DFT results

We ran r2SCAN on CaCdYZn [P4mm, No. 99] (on the lattice of CaMgYZn) and found that its basal-plane ρλ is 16.13 10⁻¹⁶ Ω m² and its c-axis resistivity scaling figure of merit (ρ_0λ) is 19.07 10⁻¹⁶ Ω m².